{"formula": "As1 Nb1 Si1", "sg": "P4/nmm", "case": "free holes", "xc": "r²SCAN + SOC", "remark": "The undoped crystal's own electrons and holes change the coefficient by 10 μV/K or more up to 10²¹ per cm³ at 300 K, up to 10²¹ at 600 K and up to 10²¹ at 900 K, and the second set's often at heavier doping and lower temperature too. Those values, of which some even have their sign reversed, hang on the overlap, and on giving electrons and holes the same relaxation time. r2SCAN can close a real gap. HSE06 gives these bands no gap", "thermoelectric power at room temperature and a carrier density of 1e+18 cm⁻³ [μV/K]": 4, "thermoelectric power at room temperature and a carrier density of 1e+19 cm⁻³ [μV/K]": 4, "thermoelectric power at room temperature and a carrier density of 1e+20 cm⁻³ [μV/K]": 8, "thermoelectric power at room temperature and a carrier density of 1e+21 cm⁻³ [μV/K]": 17}
{"formula": "Cs2BiF6", "sg": "Fm-3m", "xc": "DFT (r2SCAN)", "formation energy per atom [eV/atom]": -2.61}
{"formula": "Sc1 Se2 Zn1", "sg": "R3̄m", "xc": "HISS", "lowest zone-centre optic mode frequency (negative when imaginary) [cm⁻¹]": 57.60}
{"formula": "P21/m MoTe2(001) on Cmc21 Si2N2O(110)", "xc": "r²SCAN+rVV10", "shortest interatomic distance across the interface [Å]": 2.80, "interfacial dipole [eV]": -0.992}
{"formula": "low quartz (SiO₂)", "case": "complex formed by substitutional boron on the silicon site and the fluorine interstitial", "xc": "hybrid DFT (HSE06)", "remark": "B_Si–F_i(0) can rearrange into a lower defect; B_Si–F_i can rearrange into a lower defect; shallow levels aren't counted", "highest charge state in which the defect is stable [e]": 0}
{"formula": "chalcopyrite CuGaTe2", "sg": "I-42d", "case": "interstitial H", "xc": "r²SCAN+rVV10 with HSE06 band edges", "(+1/−1) level relative to the valence band maximum [eV]": 0.54, "(+1/−1) level's depth below the conduction band minimum [eV]": 0.85}
{"formula": "Ag2 Cu1 Np1 O6", "sg": "C2/m", "xc": "r²SCAN+U", "unscreened plasma frequency [eV]": 1.20, "rms band velocity at the Fermi level [×10⁵ m/s]": 1.63, "bulk resistivity × electron mean free path [×10⁻¹⁶ Ω m²]": 60.7, "ħω_p,min [eV]": 1.01, "Drude plasma energy (maximum over directions) [eV]": 1.32, "figure of merit ρλ along the optimal transport axis [×10⁻¹⁶ Ω m²]": 47.9}
{"formula": "amorphous La46Hf38Si16 oxynitride with 6% N", "xc": "r²SCAN+rVV10", "remark": "a learned potential made the glass", "dens. [g/cc]": 6.85}
{"formula": "Lu4 N3 Tl1", "sg": "P6₃/mmc", "xc": "DFT (r2SCAN)", "formation energy per atom [eV/atom]": -1.64}
{"formula": "Co8 Mn1", "sg": "I4/mmm", "xc": "r²SCAN+rVV10", "mass per unit volume [g/cc]": 8.83, "cohesive energy (E_coh) [eV/atom]": 4.80, "density of states at the Fermi energy [per eV per atom]": 0.57}
{"formula": "L12 Ni₃Sn", "xc": "DFT (r2SCAN)", "Ni 3d PDOS at E_F (states/eV/Ni atom)": 0.68, "Sn 5s PDOS at E_F (states/eV/Sn atom)": 0.012, "Sn 5p PDOS at E_F (states/eV/Sn atom)": 0.046}
{"formula": "Al1 B8 O3 Sc6(011̄6) slab", "sg": "P3̄m1", "xc": "DFT (r2SCAN)", "specific surface energy [J m⁻²]": 1.79}
{"formula": "A-type Y₂O₃", "sg": "P3̄m1", "case": "uniaxial strain ε = -1.2% along [11̄00]", "xc": "mBJ", "harmonic average of the effective mass of holes over crystal directions [m₀]": 1.186}
{"formula": "ordered W₀.₅Mo₀.₅S₁.₅Te₀.₅", "sg": "P3m1", "case": "in the WVS₃Te lattice", "xc": "HSE06+D3(BJ)", "lowest zone-centre optic mode frequency (negative when imaginary) [cm⁻¹]": 44.86}
{"formula": "tetragonal Nd₂O₂Te(101)/orthorhombic CaSO₄(001) junction, lattice match 3", "xc": "r²SCAN+rVV10 with HSE06 band edges", "remark": "4f levels left out", "valence band step from CaSO₄ to Nd₂O₂Te [eV]": 4.65, "conduction band step from CaSO₄ to Nd₂O₂Te [eV]": -1.39}
{"formula": "Ba1 Cu1 La1 Te3", "sg": "P2₁/m", "xc": "r²SCAN+rVV10", "remark": "without LO-TO splitting", "highest-frequency Γ mode without LO–TO splitting [cm⁻¹]": 157}
{"formula": "In3 La1", "sg": "I4/mmm", "xc": "DFT (r2SCAN)", "resistivity–mean free path product along the worst axis [×10⁻¹⁶ Ω m²]": 16.6}
{"formula": "Fe2 O24 P6 Sb1 Ti3", "sg": "P1", "xc": "r²SCAN+U", "spacing between the uppermost valence band and the next one of like spin [eV]": 0.93, "E_VBM − E_VBM(opposite spin) [eV]": 0.81}
{"formula": "Ca1 Ge1 Mg1 O4", "sg": "Pnma", "xc": "DFT (r2SCAN)", "vib. free energy (50 K) [meV/atom]": 70, "vib. free energy (100 K) [meV/atom]": 69, "vib. free energy (200 K) [meV/atom]": 62, "vib. free energy (298 K) [meV/atom]": 48, "vib. free energy (600 K) [meV/atom]": -32, "vib. free energy (1000 K) [meV/atom]": -193}
{"formula": "P2 S6 Sb1 Tl1", "sg": "P2₁", "case": "substitutional fluorine on the sulfur site, Wyckoff 2a (0.09, 0.7, 0.23), at the chemical potential limit that most favors the defect", "xc": "r²SCAN+rVV10 with HSE06 band edges", "defect formation energy of the +1 charge state for E_F at the valence band edge [eV]": -0.67, "defect formation energy of the -1 charge state for E_F at the valence band edge [eV]": 2.52}
{"formula": "Co1 Ge2", "sg": "Cmce", "case": "under biaxial strain of +3% in the (100) plane", "xc": "PET-MAD-S 1.6 (machine-learned potential)", "lowest zone-centre optic mode frequency (negative when imaginary) [cm⁻¹]": 95.16}
{"formula": "Ag1 Pt3", "sg": "Pmm2", "xc": "WC", "electronic DOS in a window of about ±0.2 eV centered on the Fermi energy [states/eV per atom]": 1.236, "average electron speed at the Fermi level [10⁵ m/s]": 3.018}
{"formula": "Cr1 Te2 Tl1(0001) slab", "sg": "P3̄m1", "case": "top layer half a layer of Tl, then Te", "xc": "r²SCAN+rVV10", "azimuthally averaged tensile surface stress [N/m]": 0.3}
{"formula": "CaGa2Te4", "sg": "I422", "xc": "r²SCAN+rVV10", "energy above the ground-state hull [meV/atom]": 40, "cohesive energy (E_coh) [eV/atom]": 3.40, "mass per unit volume [g/cc]": 5.30, "E_form (SOC) [eV/atom]": -0.778}
{"formula": "cubic NiAl(111)/rhombohedral Sr₃P₂O₈(0001)", "xc": "r²SCAN+rVV10", "shortest interatomic distance across the interface [Å]": 2.07, "interfacial dipole [eV]": 2.33}
{"formula": "K2 O26 Pd1 S8(010) slab", "sg": "P1̄", "case": "top layer O, then O and O", "xc": "DFT (r2SCAN)", "specific surface energy [J m⁻²]": 0.08}
{"formula": "O3 Sn1 Sr1", "sg": "Cmcm", "case": "oxygen vacancy, Wyckoff 4c, x = 0, y = 0.93, z = 0.25", "xc": "r²SCAN with HSE06 band edges", "(+2/+1) level relative to the valence band maximum [eV]": 2.75, "(+2/+1) level's depth below the conduction band minimum [eV]": 1.38, "(+1/0) level relative to the valence band maximum [eV]": 2.88, "(+1/0) level's depth below the conduction band minimum [eV]": 1.25}
{"formula": "C₅H₁₄AsF₃O₂P₂", "sg": "P1̄", "xc": "r²SCAN+rVV10", "elastic modulus c11 [GPa]": 21.4, "elastic modulus c12 [GPa]": 12.0, "elastic modulus c13 [GPa]": 9.1, "elastic modulus c22 [GPa]": 28.8, "elastic modulus c23 [GPa]": 14.4, "elastic modulus c33 [GPa]": 27.3}
{"formula": "amorphous 63HfO₂·26.7La₂O₃·10.3Ta₂O₅", "xc": "r²SCAN with HSE06's shift", "remark": "a learned potential made the glass", "calculated E_g (Tauc) [eV]": 5.314, "refractive index at 633 nm": 2.072}
{"formula": "Ge4 Pb5 Si7", "sg": "Pm", "case": "+3.6% shear, axes [010] and [001]", "xc": "DFT (r2SCAN)", "average nearest-neighbour interatomic distance [Å]": 2.503, "smallest first-neighbour distance of lead [Å]": 2.592, "maximum first-shell bond length around lead [Å]": 3.517}
{"formula": "C₂₆H₂₂Br₂N₂O₂", "sg": "P1̄", "xc": "hybrid DFT (HSE06)", "calculated E_g^dir [eV]": 2.84, "calculated E_gap with SO coupling [eV]": 2.75}
{"formula": "VC₁₀N₂H₈F₃", "sg": "I222", "xc": "r²SCAN+rVV10 and HSE06", "strongest IR peak position [cm⁻¹]": 544, "highest infrared intensity among the vibrational modes [km/mol]": 561, "total infrared absorption intensity [km/mol]": 2898, "highest polar LO phonon frequency [cm⁻¹]": 3179}